First-principles data

compound; symmetry; theory; remark; enthalpy of mixing ΔH_mix from the I-42m end members In2CrO6 and Sc2CrO6 [meV/atom]
ScIn3Cr2O12 (scandium indium chromium oxide); Amm2; hybrid DFT (HSE06); doubtful: it includes the strain energy of another functional's geometry; 6.937